| crystal | symmetry | method | 450 nm reflectance [%] | 550 nm reflectance [%] | 633 nm reflectance [%] | 650 nm reflectance [%] |
|---|---|---|---|---|---|---|
| lanthanum magnesium palladium silicide LaMgPd2Si2 | P-3m1 | r2SCAN meta-GGA | 37 | 38 | 47 | 51 |
| Ni5GeP | P4/mmm | r2SCAN meta-GGA | 53 | 58 | 60 | 61 |
| La2YCu9 intermetallic | R-3m | r2SCAN meta-GGA | 55 | 62 | 65 | 67 |
| CaY3Pt4 | I4/mmm | r2SCAN meta-GGA | 38 | 54 | 60 | 60 |
| calcium gold phosphide Ca6Au5P | Immm | r2SCAN meta-GGA | 44 | 52 | 55 | 56 |
| TiPd8Zn2 intermetallic | Immm | r2SCAN meta-GGA | 65 | 62 | 64 | 63 |
| Pd2CuSi4 | R-3m | r2SCAN meta-GGA | 53 | 54 | 55 | 56 |
| Hf2ZrRhAu2Al3 | Amm2 | r2SCAN meta-GGA | 49 | 47 | 51 | 52 |
| magnesium manganese ruthenium carbide MgMn2RuC | P4/mmm | r2SCAN meta-GGA | 49 | 48 | 47 | 48 |
| neptunium ruthenium silicide NpRu2Si2 | I4/mmm | r2SCAN meta-GGA | 43 | 49 | 49 | 49 |
| Zr3Fe2Ir intermetallic | P4/mmm | r2SCAN meta-GGA | 49 | 52 | 55 | 55 |
| La4Al3O10 | I4/mmm | r2SCAN meta-GGA | 13 | 10 | 11 | 12 |